Calculated properties

Within r²SCAN with spin–orbit coupling, HfZrS$_6$ (space group Pm) is found to have a n$_i$ at 900 K of 4e+16 per cm³.
Within HSE06 with spin–orbit coupling, BiSiTe$_3$ (space group R-3) is found to have a n$_i$ at room temperature of 1.2e+15 per cm³, a n$_i$ at 600 K of 2.4e+17 per cm³ and a n$_i$ at 900 K of 2.2e+18 per cm³.
Within r²SCAN with spin–orbit coupling, InAl$_2$Sb$_3$ (space group Cc) (remark: The undoped crystal's own electrons and holes change the coefficient by 10 μV/K or more up to 10¹⁸ per cm³ at 900 K, and the second set's often at heavier doping and lower temperature too. Those values hang on the gap, and on giving electrons and holes the same relaxation time. r2SCAN usually makes a gap too narrow. HSE06 gives these bands a gap of 1.39 eV) is found to have a n$_i$ at 600 K of 7.8e+14 per cm³ and a n$_i$ at 900 K of 6.9e+16 per cm³.
high-pressure orthorhombic FeP$_4$ was studied in r²SCAN with spin–orbit coupling (remark: The undoped crystal's own electrons and holes change the coefficient by 10 μV/K or more up to 10¹⁸ per cm³ at 900 K, and the second set's often at heavier doping and lower temperature too. Those values hang on the gap, and on giving electrons and holes the same relaxation time. r2SCAN usually makes a gap too narrow. HSE06 gives these bands a gap of 1.81 eV), where its n$_i$ at 600 K equals 4.6e+15 per cm³ and its n$_i$ at 900 K equals 3.9e+17 per cm³.